Computed values

When amorphous Ge44Te45Se11 is calculated with r2SCAN+rVV10 (remark: a learned potential made the glass; this method failed its lab check; its conductivities tend to be low), the diffuson thermal conductivity (Allen-Feldman) at 300 K is 0.156 W/m-K and the heat diffusivity at 300 K is 0.120 mm²/s.

We ran r2SCAN+rVV10 on non-crystalline Zr0.86Ba0.14O1.86 (remark: a learned potential made the glass; this method failed its lab check; its conductivities tend to be low) and found that its diffuson thermal conductivity (Allen-Feldman) at 300 K is 0.852 W/m-K and its heat diffusivity at 300 K is 0.366 mm²/s.

When non-crystalline Hf0.59Al0.18Zr0.18Ti0.05O1.91 is calculated with r2SCAN+rVV10 (remark: a learned potential made the glass; this method failed its lab check; its conductivities tend to be low), the diffuson thermal conductivity (Allen-Feldman) at 300 K is 0.880 W/m-K and the heat diffusivity at 300 K is 0.344 mm²/s.

We ran r2SCAN+rVV10 on non-crystalline C (2.484 g/cc) (remark: a learned potential made the glass; this method failed its lab check; its conductivities tend to be low) and found that its diffuson thermal conductivity (Allen-Feldman) at 300 K is 2.03 W/m-K and its heat diffusivity at 300 K is 1.11 mm²/s.